First-principles data

monoclinic AsBaSr in P2₁/m, no. 11 was studied in r2SCAN+rVV10, where its Js equals 0.010 T and its spin polarization of the density of states at the Fermi level equals 43 %.

tetragonal F₈GdLaLi₂ in I-4, no. 82 was studied in DFT-r2SCAN, where its spacing of the two lowest conduction bands in the spin channel of the CBM equals 0.01 eV, its spin splitting between the conduction band edges equals 0.83 eV, its mh* equals 26 mₑ, its density of states effective mass of holes equals 17 mₑ, its Nv at 300 K equals 1.8e+21 cm⁻³ and its energy offset ΔE to the next same-spin valence band equals 0.00 eV.

The point defect Mg_In in tetragonal AgInMg₂S₄ in I-42m, no. 121 was studied in r2SCAN with HSE06 band edges, where its (0/−) level relative to the valence band maximum equals 0.67 eV and its (0/−) level's depth below the conduction band minimum equals 2.15 eV.

Within DFT (LDA), orthorhombic Mo₂NiRu in Pmmm, no. 47 is found to have an atomic volume of 13.3 Å3/atom.